Computed values

Cr5Pt3 [Cmmm] by r2SCAN -> PDOS(EF) of chromium 3d orbitals per eV per atom of Cr 0.50, PDOS(EF) of platinum 5d orbitals per eV per atom of Pt 0.24
Co1 Mn1 Ru1 V1 [#216] by r2SCAN -> PDOS(EF) of vanadium 3d orbitals per eV per atom of V 0.38, PDOS(EF) of manganese 3d orbitals per eV per atom of Mn 0.13, PDOS(EF) of cobalt 3d orbitals per eV per atom of Co 0.13, PDOS(EF) of ruthenium 4d orbitals per eV per atom of Ru 0.11